First-principles data

SrTaO2N in Pmc21 by r2SCANh → cell volume (Z = 4) 262.2 Å³
Tc in Fm-3m by r2SCAN → cell volume (4 atoms) 57.14 Å³, volume per atom 14.29 Å³
KAg3ZrSe2S2 in Cmm2 by r2SCAN → cell volume 502.9 Å³, number of formula units Z 2
Pt-Pb compound PtPb in P63/mmc by r2SCAN → cell volume (Z = 2) 89.01 Å³
In4AsP3 in I-42m by r2SCAN → cell volume 422.2 Å³, number of atoms in the cell 16, volume per atom 26.39 Å³
BeTe in F-43m by r2SCAN → cell volume 182.0 Å³, number of atoms in the cell 8, volume per atom 22.75 Å³
Cs2KRbTe4Se2 in Cm by HSE06 → cell volume 859.0 Å³, number of formula units Z 2, volume per atom 42.95 Å³
Cd2GeSe4 in I-42m by r2SCAN+rVV10 → cell volume 390.9 Å³, number of atoms in the cell 14
cesium lead copper bromide CsPbCu4Br7 in F-43m by r2SCAN+rVV10 → cell volume 1502 Å³, number of formula units Z 4, volume per atom 28.89 Å³
cesium lanthanum cerium bromide CsLaCe2Br10 in I4/mmm by r2SCAN+U → cell volume (56 atoms) 1856 Å³
LiMg2AlO4 in I-42m by MACE-MPA-0 (machine-learned potential) → cell volume (Z = 2) 182.9 Å³
SnGe2Si2 in Imm2 by PET-OMat-S (machine-learned potential) → cell volume 492.3 Å³, number of formula units Z 4, volume per atom 24.61 Å³
Zn4S2SeTe in P-4m2 by LDA → cell volume 174.1 Å³, number of atoms in the cell 8
RbFe(SeO4)2 in P321 by r2SCAN+U → cell volume (12 atoms) 192.6 Å³, volume per atom 16.05 Å³
Lu-Pt-In compound LuPtIn in P-62m by r2SCAN → cell volume 186.8 Å³, number of formula units Z 3
Fe-Pt-Ni compound Fe4PtNi5 in C2/m by EAM (force field) → cell volume (20 atoms) 226.7 Å³
sodium lithium telluride NaLiTe in P4/nmm by HSE06 → cell volume (Z = 2) 149.6 Å³, volume per atom 24.93 Å³
Cd3HgS2Se2 in Cm by PBE → cell volume (16 atoms) 450.5 Å³, volume per atom 28.15 Å³
calcium nickel niobium oxide CaNi2Nb2O7 in I4/mmm by PBE+U → cell volume (Z = 2) 302.2 Å³
Ni5AsTe2 in I4/mmm by rVV10 → cell volume 272.2 Å³, number of atoms in the cell 16, volume per atom 17.01 Å³
indium gallium nitride InGaN2 in P-4m2 by PBEsol → cell volume 53.35 Å³, number of formula units Z 1
Rb2SeCl6 in Fm-3m by HSE06 → cell volume (Z = 4) 1066 Å³, volume per atom 29.62 Å³
bismuth mercury nitride BiHgN in P-1 by r2SCAN+rVV10 → cell volume 361.2 Å³, number of atoms in the cell 12
Mg4LaCePtCu in Amm2 by PET-OMat-S (machine-learned potential) → cell volume 367.3 Å³, number of atoms in the cell 16